{"compound": "SbVO4", "space_group": "C2", "method": "SevenNet-0+D3(BJ) (machine-learned potential)", "unit cell volume (Z = 2) [Å³]": 191.0}
{"compound": "GeBiSbTe4", "space_group": "R3m", "method": "LDA", "unit cell volume (hexagonal axes) [Å³]": 637.1, "number of atoms in the cell": 21}
{"compound": "cubic Laves phase YIr2", "method": "PBE", "cell volume [Å³]": 435.0, "number of atoms in the cell": 24}
{"compound": "DyInSe2", "space_group": "R-3m", "method": "PBEsol", "unit cell volume (hexagonal axes, 12 atoms) [Å³]": 322.3, "volume per atom [Å³]": 26.86}
{"compound": "CaTlH", "space_group": "P4/nmm", "method": "r2SCAN", "cell volume V (6 atoms) [Å³]": 122.5}
{"compound": "elpasolite K2LiAlF6", "method": "PET-MAD-S 1.6 (machine-learned potential)", "volume of the unit cell [Å³]": 478.5, "number of atoms in the cell": 40, "volume per atom [Å³]": 11.96}
{"compound": "Mo4RuSi3", "space_group": "I4/mcm", "method": "r2SCAN", "volume of the unit cell [Å³]": 449.0, "number of atoms in the cell": 32}
{"compound": "half-Heusler ScNiBi", "method": "LDA", "unit cell volume [Å³]": 228.4, "number of atoms in the cell": 12, "volume per atom [Å³]": 19.03}
{"compound": "ZnMnO2", "space_group": "I-42d", "method": "LDA", "unit-cell volume (Z = 4) [Å³]": 183.8}
{"compound": "LiCaCoH6", "space_group": "F-43m", "method": "LDA", "unit cell volume [Å³]": 288.8, "number of formula units Z": 4}
{"compound": "wolframite-type MnMoO4", "space_group": "P2/c", "method": "r²SCAN+rVV10", "unit cell volume (Z = 2) [Å³]": 132.5, "volume per atom [Å³]": 11.04}
{"compound": "beta-TaNO", "method": "MACE-MPA-0 (machine-learned potential)", "unit-cell volume [Å³]": 130.4, "number of atoms in the cell": 12}
{"compound": "In5AlN6", "space_group": "Pm", "method": "BEEF-vdW", "cell volume V (Z = 1) [Å³]": 183.1}
{"compound": "BeInAlSeS3", "space_group": "P1", "method": "PBEsol", "unit-cell volume (7 atoms) [Å³]": 148.8}
{"compound": "SrHOI", "space_group": "P63mc", "method": "r²SCAN+D4", "cell volume (Z = 2) [Å³]": 180.2}
{"compound": "Ag2HfGeO5", "space_group": "P4/nmm", "method": "r2SCAN", "unit cell volume [Å³]": 255.1, "number of atoms in the cell": 18, "volume per atom [Å³]": 14.17}